Simulation summary

| Crystal | Space group | Case | Functional | Result |
|---|---|---|---|---|
| Ag12CuIn3 | P4/mmm, no. 123 | - | r²SCAN | cell parameter a 4.218 Å; unit-cell parameter c 15.95 Å |
| SnHgS2 | R-3m | at 1.5 GPa | r²SCAN | cell parameter a 4.004 Å; unit-cell parameter c 19.11 Å; volumetric mass density 7.202 g/cc; average nearest-neighbour interatomic distance 2.806 Å; average Hg-site bond length (6 nearest neighbors) 2.808 Å |